Crystal  Space group  System  Theory  Remark  Result
Na3AgPu2S6  C2/m  -  DFT (r2SCAN)  -  b-axis hole mass m_h,b 0.99 m₀; effective hole mass along a direction 6° from the a axis 1.5 m₀; hole effective mass at 6° from the normal to the ab plane 5.5 m₀
MgTa4Se8  C2/m  -  DFT (r2SCAN)  -  average volume per atom 22.2 Å3/atom
a-Na2Si2O5  -  Si-site Ce  hybrid DFT (HSE06)  this method missed its lab check; a learned potential made the glass; HSE06 spreads holes too much in silica; only 3 of 6 sites gave a value  standard deviation over sites of the vertical charge transition level above the VBM, charge +1 to 0 0.57 eV
vanadium tetrafluoride  I4/mmm  -  r²SCAN+U+rVV10  -  net magnetization 0.00 μ_B/atom